| crystal | space group | method | net magnetization after relaxing the spin orientations [T] | stabilization energy of the lowest collinear or noncollinear state relative to the ferromagnet [meV per magnetic atom] |
|---|---|---|---|---|
| MgFe2O4 | No. 220 | r2SCAN meta-GGA | 0.00 | 317 |